Calculated properties

ZnAlAsS (R3m), Pm on Zn's site, in the growth that favours it most by r2SCAN with HSE06 band edges (remark: further charges may be stable) => defect formation energy E^f for a mid-gap Fermi level 1.71 eV
Hf2CoCu (P4/mmm) by r2SCAN => density of states at the Fermi level with spin-orbit coupling 0.62 per eV per atom, E_coh with spin-orbit coupling 5.39 eV atom⁻¹
tetragonal lithium metaborate by rev-vdW-DF2 => mass density 2.86 g/cm^3, ΔE vs. competing phases -31 meV atom⁻¹ [observed: LiBO2 (phase not stated): density 2.18 g/cm³ (298 K, monoclinic)]
C10H11BrN4 (P-1) by r2SCAN+rVV10 => effective mass of electrons 4.40 mₑ
TeSeO4 (Ima2), -4.5% isotropic strain within the (100) plane by PBEsol => hole effective mass m_h* harmonically averaged over directions 1.150 mₑ, strain energy 15.83 meV atom⁻¹, mean in-plane normal stress in the tension-positive convention -3.852 GPa
CaFe2Ti2(PO4)6 (R3) by r2SCAN => energy above the ground-state hull 34 meV atom⁻¹, cohesive energy 5.59 eV atom⁻¹, mass density 3.14 g/cm^3
cesium tetrachloromanganate(II) (Cs2MnCl4) (I4/mmm) by HISS (remark: not the ground state) => effective mass of electrons 0.41 mₑ
Ca2ZrS4(111) slab (Pbam), top layer 2 S, then Ca by r2SCAN => directionally averaged tensile surface stress 0.2 N/m
Sc3Ga2 (P4/mbm) by r2SCAN => Sc 3d PDOS at E_F (states/eV/Sc atom) 0.83, Ga 4s PDOS at E_F (states/eV/Ga atom) 0.005, Ga 4p PDOS at E_F (states/eV/Ga atom) 0.29
CsICl6 (C2/c) by r2SCAN+rVV10 => effective mass of electrons 2.80 mₑ
La2TcO6 (P21/c) by r2SCAN => calculated E_g^dir 0.25 eV
magnesium germanium nitride (MgGeN2) (Cm), Al_Mg, Wyck. 2a, frac. coords. 0 0 0 by HSE06 => ε(+/0) − E_v 2.72 eV, E_c − ε(+/0) 0.04 eV